First-principles data

TlAg<sub>2</sub>PdF<sub>8</sub> (space group Cmmm) was studied in HSE, where its sizes of the largest moments within atomic spheres (Pd) equals 0.67 μB.
RbMgBr<sub>3</sub> (space group P6<sub>3</sub>/mmc) was studied in r²SCAN+rVV10, where its volume equals 30.4 Å³ per atom.
Within r²SCAN+rVV10 shifted to the HSE06 gap, K<sub>4</sub>BaV<sub>2</sub>S<sub>8</sub> (space group Ibam) is found to have a theoretical onset above band gap of 0.07 eV, an onset of direct absorption at 10 per μm of 2.77 eV, a direct absorption at 589 nm of 0.00 per μm and an efficiency of an ideal solar cell 0.5 μm thick by direct absorption of 10.8 %.
Ca<sub>2</sub>RhPtZn(0 1 0) (space group Imm2) (Ca-terminated, with RhPtZn beneath) was studied in r²SCAN, where its outer atoms move out from slab middle (Ca) equals -0.16 Å.